First-principles data

Formula  Space group  Method  Net moment per formula unit [μB]
MnVCl4  Imma, no. 74  r2SCAN+U  0.00